GaCuMg (Pnma, #62) / r²SCAN / formation enthalpy: -0.19 eV atom⁻¹
Ni4ScB2 (Cmmm, #65) / r²SCAN / density: 7.03 g cm⁻³ / energy relative to competing phases: 34 meV atom⁻¹ / cohesive energy: 5.48 eV atom⁻¹ / DOS at the Fermi level: 0.47 per eV per atom
LiScMo3O8 (P3m1) / r²SCAN / V/N: 10.8 A^3/atom
CaCuP (P63/mmc), neutral Ca vacancy, 24-atom cell, from the pure elements / PET-OMAD-S (machine-learned potential) / E_form: 3.81 eV
rhombohedral Sb2Se3 (R-3m, #166) / a symmetry test for polarity (on r²SCAN+rVV10's structure) / ideal polarisation reversal field: 0.0 MV/cm
Pd2Ge (Pnma, #62) / PW91 / DOS within ~0.4 eV of EF: 0.230 states/eV per atom
Os3Ca2B5 (C2, #5) / r²SCAN / density: 8.38 g cm⁻³ / cohesive energy: 6.39 eV atom⁻¹ / DOS at the Fermi level: 0.325 per eV per atom
Zn2HgS3 (P3m1, #156) / PET-OMAD-S (machine-learned potential) / G_VRH: 25.94 GPa / VRH-averaged elastic modulus E: 69.06 GPa / C11: 104.3 GPa / C12: 47.10 GPa / C13: 46.07 GPa / C33: 129.8 GPa
B1 KF, at 5 GPa / LDA (VWN) / calculated band gap: 6.58 eV; vs lab value: KF (rock salt, Fm-3m) at ambient pressure: band gap = 10.8 eV (mostly low-temperature values)
V2KF6 (P4/mmm, #123) / r²SCAN / formation enthalpy: -3.21 eV atom⁻¹
ReMo2V (F-43m, #216) / r²SCAN / formation enthalpy: -0.19 eV atom⁻¹
ReLi2P (P4/nmm, #129) / r²SCAN / magnetic moment: 0.00 μ_B/atom